Computed values

AuCu$_2$AsS$_4$ (P-42m)
functional: PET-OMat-S (machine-learned potential)
cell volume V (Z = 1): 160.4 Å³

Ti4Ag3Au5 (Imm2)
functional: PBEsol
unit-cell volume: 400.4 Å³
number of atoms in the cell: 24
volume per atom: 16.68 Å³

Ba$_2$WPN$_5$ (Pm)
functional: r²SCAN
cell volume: 335.2 Å³
number of formula units Z: 2

Sc-Zr-Bi compound ScZrBi (P4/nmm)
functional: r²SCAN
volume of the unit cell: 146.7 Å³
number of atoms in the cell: 6

D023 ZrAl$_3$
functional: EAM (force field)
cell volume: 295.5 Å³
number of atoms in the cell: 16

potassium barium bismuth antimonide K$_2$Ba$_2$BiSb (P-4m2)
functional: r²SCAN
cell volume: 573.7 Å³
number of formula units Z: 2
volume per atom: 47.81 Å³

MnFeCo$_3$PtNi$_2$ (P2/m)
functional: PET-OMat-S (machine-learned potential)
cell volume V: 94.57 Å³
number of atoms in the cell: 8
volume per atom: 11.82 Å³

Ti-Cu-Ni compound Ti$_5$CuNi$_2$ (I4/mmm)
functional: r2SCAN+rVV10
unit cell volume (Z = 2): 226.2 Å³

BaZn2P2 (I4/mmm)
functional: r²SCAN
unit cell volume: 212.7 Å³
number of formula units Z: 2
volume per atom: 21.27 Å³

Cu2CdSnSeS3 (Cm)
functional: r²SCAN
unit cell volume: 351.4 Å³
number of atoms in the cell: 16

K$_8$Ba$_3$PbIr$_4$O$_{16}$ (Fmm2)
functional: r²SCAN
unit-cell volume (Z = 4): 2290 Å³
volume per atom: 17.89 Å³

rubidium actinium bromide Rb$_3$AcBr$_6$ (P2$_1$/c)
functional: r2SCAN+rVV10
unit cell volume: 815.6 Å³
number of formula units Z: 2
volume per atom: 40.78 Å³